Computed values

| formula | space group | functional | remark | result |
|---|---|---|---|---|
| Ag4NiTe4 | No. 71 | r2SCAN+rVV10 | - | unit cell volume 396.7 Å³; number of atoms in the cell 18; volume per atom 22.04 Å³ |
| InAlPAs | No. 156 | GFN1-xTB (tight binding) | - | cell volume V 94.99 Å³; number of formula units Z 1; volume per atom 23.75 Å³ |
| SiC | No. 40 | GFN1-xTB (tight binding) | doubtful: it relaxed to a cell whose proportions differ from the given one's by over 8% | unit cell volume 195.2 Å³; number of atoms in the cell 16; volume per atom 12.20 Å³ |
| Ti2Mo2C3 | R3m | DFT (PBEsol) | - | cell volume V (hexagonal axes, 21 atoms) 232.9 Å³ |
| CrRh3Zn2 | No. 123 | DFT (r2SCAN) | - | unit cell volume 80.28 Å³; number of atoms in the cell 6 |
| ZrSnSSe3 | No. 156 | r2SCAN+D3(BJ) | - | unit cell volume 151.4 Å³; number of atoms in the cell 6 |
| inverse Heusler Fe2CoSi | F-43m | HSE06+D3 | - | unit cell volume 170.6 Å³; number of atoms in the cell 16 |
| WZn2Ga | No. 123 | PET-OMat-S (machine-learned potential) | - | unit cell volume 59.25 Å³; number of atoms in the cell 4 |
| Ga-I | - | DFT (PBEsol) | - | cell volume V (8 atoms) 155.2 Å³ |
| Sc4GaO | No. 63 | DFT (r2SCAN) | - | conventional cell volume (Z = 4) 423.6 Å³; volume per atom 17.65 Å³ |
| Na2MnTiS4 | No. 10 | DFT (r2SCAN) | - | unit cell volume (Z = 1) 150.2 Å³ |
| BaMnF4 | No. 36 | revPBE | - | unit-cell volume 416.6 Å³; number of atoms in the cell 24 |
| Hf2ZrC2N | No. 107 | DFT (PBEsol) | - | cell volume V (12 atoms) 145.2 Å³; volume per atom 12.10 Å³ |
| NbW3S2Se6 | No. 156 | r2SCAN+D3(BJ)+SOC | - | unit cell volume 242.1 Å³; number of atoms in the cell 12 |
| ScIn2P2As | No. 187 | PBE+D3(BJ) | - | unit cell volume (Z = 1) 163.0 Å³ |
| ZnCd2Al2Se6 | No. 1 | SevenNet-0 (machine-learned potential) | - | cell volume 299.6 Å³; number of formula units Z 1 |
| Ag6InSn | P-6m2 | hybrid DFT (HSE06) | - | conventional cell volume (Z = 1) 151.2 Å³; volume per atom 18.90 Å³ |
| CsCl-type TmZn | - | BLYP | - | unit-cell volume 45.42 Å³; number of atoms in the cell 2 |
| LaNb2Al4 | No. 139 | hybrid DFT (HSE06) | - | volume of the conventional unit cell (Z = 2) 271.5 Å³; volume per atom 19.39 Å³ |
| AgAlSiS4 | No. 82 | DFT (r2SCAN) | - | unit cell volume (Z = 2) 309.8 Å³; volume per atom 22.13 Å³ |
| TaWMo2 | P2/m | optB86b-vdW | - | conventional cell volume (Z = 1) 64.66 Å³ |
| Ga4Al2N3P3 | No. 21 | r2SCAN+rVV10 | - | cell volume V (Z = 2) 363.3 Å³; volume per atom 15.14 Å³ |
| PbF2 | No. 136 | r2SCAN+rVV10 | - | unit cell volume (6 atoms) 120.7 Å³ |
| ordered In0.25Ga0.75Sb0.25As0.75 | No. 38 | r2SCAN+D3(BJ) | - | cell volume (16 atoms) 403.9 Å³ |